Crystal & Space group & Functional & Result \\
\hline
monoclinic In₂GaAlS₆ & Cm, No. 8 & PBEsol & unit cell volume 435.6 Å³; number of formula units Z 2; volume per atom 21.78 Å³ \\
monoclinic Pd₅Ni & C2/m, No. 12 & PET-OMat-S (machine-learned potential) & unit cell volume 176.0 Å³; number of formula units Z 2; volume per atom 14.66 Å³ \\
tetragonal Sr₃Cd₄La & P4/mmm, No. 123 & PBEsol & unit cell volume (Z = 1) 245.6 Å³ \\
monoclinic Pb₃₅Bi₂Ti₁₁O₇₂ & Pm, No. 6 & r²SCAN+rVV10 & unit cell volume (Z = 1) 1841 Å³ \\
Ba2SmOsO6 & Fm-3m & r2SCAN & unit cell volume (Z = 4) 608.4 Å³ \\
orthorhombic ordered In₀.₇₅Al₀.₂₅As & Pmm2, No. 25 & LDA & unit cell volume (8 atoms) 209.8 Å³ \\
SnNbS2Se2 & P3m1 & optB88-vdW & unit cell volume (Z = 1) 138.0 Å³ \\
BaSrTi2O6 & R3m & PBEsol & unit cell volume (hexagonal axes) 370.3 Å³; number of atoms in the cell 30; volume per atom 12.34 Å³ \\
trigonal PbCdS₂ & P3m1, No. 156 & r2SCAN & unit cell volume 119.8 Å³; number of atoms in the cell 4 \\
Hf3N & R-3c & r2SCAN & unit cell volume (hexagonal axes, 24 atoms) 415.0 Å³; volume per atom 17.29 Å³ \\
tetragonal BaCaNH & P4/nmm, No. 129 & r2SCAN & unit cell volume (Z = 2) 163.4 Å³; volume per atom 20.42 Å³ \\
tetragonal Al₄SnTe₄ & I4̄, No. 82 & r2SCAN & unit cell volume (18 atoms) 568.6 Å³ \\
rhombohedral GdTa₂V₂C₅ & R3̄m, No. 166 & r2SCAN & unit cell volume (hexagonal axes, Z = 3) 333.6 Å³; volume per atom 11.12 Å³ \\
tetragonal SrCa₃Ru₄P₄ & I4mm, No. 107 & PET-OMat-S (machine-learned potential) & unit cell volume (24 atoms) 529.5 Å³ \\
GaSiSe & R-3m & r²SCAN+rVV10 & unit cell volume (hexagonal axes, 18 atoms) 417.1 Å³ \\
orthorhombic Cs₂Au₂I₅Br & Fmm2, No. 42 & r2SCAN & unit cell volume 1657 Å³; number of formula units Z 4; volume per atom 41.42 Å³ \\